Calculated properties

Formula, Space group, Functional, Cell volume (6 atoms) [Å³], Volume per atom [Å³]
aluminum oxide bromide (AlOBr), "Pmmn, no. 59", r2SCAN+rVV10, 98.28, 16.38